Simulation summary

Calculations on As on N's site next to Ge on Ga's site in wurtzite GaN [P63mc] with r2SCAN yield a binding energy of the complex (positive means attraction) for As(N)^{0} + Ge(Ga)^{+} ⇌ (As(N)-Ge(Ga))^{+} of 0.15 eV.
Calculations on Hf on Si's site next to Zr on Si's site in alpha-quartz SiO2 [P3221] with HSE06 yield a binding energy of the complex (positive means attraction) for Hf(Si)^{0} + Zr(Si)^{0} + h⁺ ⇌ (Hf(Si)-Zr(Si))^{+} of 0.41 eV, a binding energy of the complex (positive means attraction) for Hf(Si)^{0} + Zr(Si)^{0} ⇌ (Hf(Si)-Zr(Si))^{0} of -0.26 eV and a binding energy of the complex (positive means attraction) for Hf(Si)^{0} + Zr(Si)^{-} ⇌ (Hf(Si)-Zr(Si))^{-} of 0.24 eV.
With r2SCAN, we obtain for the Be(Ga)-Hf(Ga) associate in β-Ga2O3 a binding energy of the complex (positive means attraction) for Be(Ga)^{0} + Hf(Ga)^{+} ⇌ (Be(Ga)-Hf(Ga))^{+} of 0.19 eV and a binding energy of the complex (positive means attraction) for Be(Ga)^{-} + Hf(Ga)^{+} ⇌ (Be(Ga)-Hf(Ga))^{0} of 0.60 eV.
Calculations on the Ge(Al)-Hf(Al) associate in sapphire (Al2O3) with PBE0 yield a binding energy of the complex (positive means attraction) for Ge(Al)^{+} + Hf(Al)^{+} ⇌ (Ge(Al)-Hf(Al))^{2+} of -0.38 eV, a binding energy of the complex (positive means attraction) for Ge(Al)^{-} + Hf(Al)^{+} ⇌ (Ge(Al)-Hf(Al))^{0} of 1.40 eV, a binding energy of the complex (positive means attraction) for Ge(Al)^{-} + Hf(Al)^{0} ⇌ (Ge(Al)-Hf(Al))^{-} of 1.42 eV and a binding energy of the complex (positive means attraction) for Ge(Al)^{-} + Hf(Al)^{-} ⇌ (Ge(Al)-Hf(Al))^{2-} of 1.93 eV.
With HSE06, we obtain for the P(Si)-Ti(Hf) associate in hafnon (HfSiO4) (remark: P_Si–Ti_Hf(-5) may not be converged; some electrons of P_Si(-5) may be the host's own; P_Si(-5) may not be converged) a binding energy of the complex (positive means attraction) for n-type limit, EF = Ec of -1.49 eV.
With PBE0, we obtain for the Si(Hf)-H(i) associate in m-HfO2 a binding energy of the complex (positive means attraction) for Si(Hf)^{0} + H(i)^{+} ⇌ (Si(Hf)-H(i))^{+} of 0.69 eV and a binding energy of the complex (positive means attraction) for Si(Hf)^{0} + H(i)^{-} ⇌ (Si(Hf)-H(i))^{-} of 1.87 eV.